First-principles data

Task: estimate the PBEsol result for monoclinic Mg6Te5Se [C2/m].
Answer: unit cell volume 595.6 Å³ and number of atoms in the cell 24

Task: estimate the PET-OMAD-S (machine-learned potential) result for triclinic NbWB2 [P-1].
Answer: unit cell volume (8 atoms) 85.60 Å³